Calculated properties

crystal & space group & method & remark & result \\
\hline
Hf3RuZn2 & P4/mmm & vdW-DF2 & - & volume of the unit cell 111.1 Å³; number of atoms in the cell 6; volume per atom 18.52 Å³ \\
antiperovskite Ca3PbO & Pm-3m & MACE-MPA-0 (machine-learned potential) & - & volume of the unit cell (5 atoms) 118.1 Å³; volume per atom 23.62 Å³ \\
ferroelectric lithium metatantalate & - & DFT-PBEsol & - & volume of the unit cell (hexagonal axes, 30 atoms) 315.1 Å³; volume per atom 10.50 Å³ \\
Sr2Bi2O4Se & I4/mmm & r2SCAN+rVV10 & - & volume of the unit cell 353.3 Å³; number of formula units Z 2 \\
Mo3Cr2MnB4 & Amm2, orthorhombic & DFT (r2SCAN) & - & volume of the unit cell (Z = 2) 204.6 Å³ \\
Ba2HfZrF12 & C222, orthorhombic & DFT-PBEsol & - & volume of the unit cell (32 atoms) 473.1 Å³; volume per atom 14.78 Å³ \\
Co3IrAl2Ga2 & Pmmm, orthorhombic & hybrid DFT (HSE06) & doubtful & volume of the unit cell (8 atoms) 100.4 Å³ \\
K2Cu3As4O12 & C2/m, monoclinic & DFT (r2SCAN) & - & volume of the unit cell (Z = 2) 589.7 Å³ \\
Al2TaNbO8 & Imm2 & PET-OMat-S (machine-learned potential) & - & volume of the unit cell 255.7 Å³; number of atoms in the cell 24 \\
MgCdTi2O6 & R3, rhombohedral & hybrid DFT (HSE06) & - & volume of the unit cell (hexagonal axes) 327.9 Å³; number of formula units Z 3 \\
IrRhGa4 & P4/mmm, tetragonal & PET-OMAD-S (machine-learned potential) & - & volume of the unit cell (6 atoms) 100.6 Å³ \\
Hf3InO & Cmcm, orthorhombic & DFT (r2SCAN) & - & volume of the unit cell 352.0 Å³; number of formula units Z 4; volume per atom 17.60 Å³ \\